Task: estimate the r2SCAN with HSE06 band edges result for a V_P center in IrPS (P2_13) (optimal growth conditions for forming the defect).
Answer: formation energy (charge +1, Fermi level at VBM) 2.04 eV, formation energy (charge 0, Fermi level at VBM) 3.22 eV, formation energy (charge -1, Fermi level at VBM) 4.79 eV, formation energy (charge -2, Fermi level at VBM) 6.92 eV and formation energy (charge -3, Fermi level at VBM) 9.64 eV

Q: What does r2SCAN+rVV10 with HSE06 band edges give for a F_O center in vanadium(V) oxide (Cmcm) (8f site at (0, 0.04, 0.12), in equilibrium with the host's decomposition products)?
A: The formation energy (charge +1, Fermi level at VBM) is -1.51 eV and the formation energy (charge 0, Fermi level at VBM) is 1.10 eV.

Task: estimate the r2SCAN with HSE06 band edges result for Mg on Al's site in YAl7N8 (Cm) (site 2a at 0.1 0 0.67, in the growth that favours it most) (remark: further charges may be stable).
Answer: formation energy (charge 0, Fermi level at VBM) 1.36 eV and formation energy (charge -1, Fermi level at VBM) 2.35 eV

Q: What does r2SCAN with HSE06 band edges give for an Al_N center in AlN2Sc (Pmc2_1) (2a position (0, 0.18, 0.56), optimal growth conditions for forming this defect) (remark: further charges may be stable)?
A: The formation energy (charge -2, Fermi level at VBM) is 11.72 eV.

Task: estimate the r2SCAN+rVV10 with HSE06 band edges result for a H_i center in pentafluorophenylsilver (Cmcm) (optimal growth conditions for forming the defect).
Answer: formation energy (charge +1, Fermi level at VBM) 1.35 eV, formation energy (charge 0, Fermi level at VBM) 1.81 eV and formation energy (charge -1, Fermi level at VBM) 4.26 eV

Task: estimate the r2SCAN+rVV10 with HSE06 band edges result for S vacancy in MgGa2Se2S2 (R-3m) (in the growth that favours it most) (remark: further charges may be stable).
Answer: formation energy (charge +2, Fermi level at VBM) -0.68 eV, formation energy (charge +1, Fermi level at VBM) 0.13 eV and formation energy (charge 0, Fermi level at VBM) 0.98 eV

Task: estimate the r2SCAN with HSE06 band edges result for a Mg_i center in tetragonal magnesium orthotitanate (optimal growth conditions for forming the defect) (remark: further charges may be stable).
Answer: formation energy (charge +2, Fermi level at VBM) -6.01 eV and formation energy (charge +1, Fermi level at VBM) -2.02 eV

Task: estimate the r2SCAN with HSE06 band edges result for interstitial Se in zinc-blende ZnSe (F-43m) (in the growth that favours it most).
Answer: formation energy (charge +2, Fermi level at VBM) 2.17 eV, formation energy (charge +1, Fermi level at VBM) 2.00 eV and formation energy (charge 0, Fermi level at VBM) 2.48 eV

Task: estimate the r2SCAN+rVV10 with HSE06 band edges result for S on Se's site in BiSe2 (C2/m) (site 4i at 0.31 0 0.38, in the growth that favours it most).
Answer: formation energy (charge 0, Fermi level at VBM) 0.03 eV

Q: What does r2SCAN+rVV10 with HSE06 band edges give for Te vacancy in CaTe2 (Pa-3) (in the growth that favours it most) (remark: further charges may be stable)?
A: The formation energy (charge +2, Fermi level at VBM) is 0.73 eV and the formation energy (charge 0, Fermi level at VBM) is 0.88 eV.

Task: estimate the r2SCAN+rVV10 with HSE06 band edges result for a F_O center in C18H15CrNO3 (P-1) (2i site, fractional coordinates 0.41, 0.1, 0.03, in equilibrium with the competing phases the host would decompose into).
Answer: formation energy (charge +1, Fermi level at VBM) 2.32 eV, formation energy (charge 0, Fermi level at VBM) 3.77 eV and formation energy (charge -1, Fermi level at VBM) 7.27 eV

Q: What does r2SCAN with HSE06 band edges give for an Al_Be center in AsBePSn (I2_12_12_1) (optimal growth conditions for forming the defect)?
A: The formation energy (charge +1, Fermi level at VBM) is -0.20 eV and the formation energy (charge 0, Fermi level at VBM) is 1.15 eV.